First-principles data

V in Fm-3m was studied in r2SCAN, where its volume of the conventional unit cell (4 atoms) equals 55.05 Å³.
Within HSE06, potassium sulfide (KS) in P-6m2 is found to have a volume of the conventional unit cell (4 atoms) of 124.8 Å³.
LiMnNiSn in F-43m was studied in r2SCAN, where its volume of the conventional unit cell (16 atoms) equals 227.7 Å³ and its volume per atom equals 14.23 Å³.
CsAuSb in Cmce was studied in r2SCAN, where its volume of the conventional unit cell equals 943.7 Å³ and its number of formula units Z equals 8.
Ba2Mn2As2N in C2/m was studied in r2SCAN, where its volume of the conventional unit cell (Z = 2) equals 290.6 Å³ and its volume per atom equals 20.76 Å³.
Within GFN1-xTB (tight binding), MoSi4C5 in P3m1 is found to have a volume of the conventional unit cell (Z = 1) of 118.5 Å³ and a volume per atom of 11.85 Å³.
sodium niobium selenide (Na3NbSe4) in I-43m was studied in LDA, where its volume of the conventional unit cell (Z = 2) equals 374.0 Å³.
Within r2SCAN, intermetallic Li3Rh2Ga3 in R3m is found to have a volume of the conventional unit cell (hexagonal axes, 24 atoms) of 322.6 Å³.
Within r2SCAN, Ti4V7Al in P-3m1 is found to have a volume of the conventional unit cell (Z = 1) of 186.7 Å³.
Within vdW-DF2, intermetallic TaW4Ru in Cmm2 is found to have a volume of the conventional unit cell (12 atoms) of 204.9 Å³.
TiSi3O8 in P3m1 was studied in AM05, where its volume of the conventional unit cell equals 228.3 Å³, its number of formula units Z equals 1 and its volume per atom equals 19.03 Å³.
intermetallic CaYPd2Ga2 in P-3m1 was studied in r2SCAN, where its volume of the conventional unit cell (6 atoms) equals 124.6 Å³.
lithium carbide (LiC) in Immm was studied in MACE-MPA-0 (machine-learned potential), where its volume of the conventional unit cell (8 atoms) equals 93.43 Å³ and its volume per atom equals 11.68 Å³.
Co3CuAl3 in R3m was studied in PET-OMat-S (machine-learned potential), where its volume of the conventional unit cell (hexagonal axes, Z = 3) equals 266.6 Å³.
Ba2VO(PO4)2 in C2/c was studied in r2SCAN+U, where its volume of the conventional unit cell equals 857.4 Å³ and its number of atoms in the cell equals 56.
Within PBE+U, lithium manganese fluoride (Li10Mn3F16) in R-3m is found to have a volume of the conventional unit cell (hexagonal axes, 87 atoms) of 911.8 Å³.
Within PBEsol, intermetallic Sc3Zn in I4/mmm is found to have a volume of the conventional unit cell (Z = 2) of 163.0 Å³ and a volume per atom of 20.37 Å³.
Within r2SCAN+rVV10, magnesium mercury zinc sulfide (MgHg4Zn3S8) in P-4 is found to have a volume of the conventional unit cell of 361.8 Å³ and a number of atoms in the cell of 16.
Within PET-OMat-S (machine-learned potential), MgCd2HgSTe3 in Pm is found to have a volume of the conventional unit cell of 266.0 Å³ and a number of atoms in the cell of 8.
Within EAM (force field), intermetallic NiPtPdAu in Cm is found to have a volume of the conventional unit cell (Z = 4) of 230.7 Å³.
wurtzite ZnO in P63mc was studied in PET-OMat-S (machine-learned potential), where its volume of the conventional unit cell equals 49.64 Å³ and its number of atoms in the cell equals 4.
Within r2SCAN+U, rubidium lead neptunium iodide (RbPb2NpI8) in P2/m is found to have a volume of the conventional unit cell (12 atoms) of 573.1 Å³.
Within PBE, LaPbAlZrO6 in F-43m is found to have a volume of the conventional unit cell of 508.6 Å³, a number of atoms in the cell of 40 and a volume per atom of 12.72 Å³.
chalcopyrite BeSiP2 was studied in LAK, where its volume of the conventional unit cell (Z = 4) equals 270.7 Å³.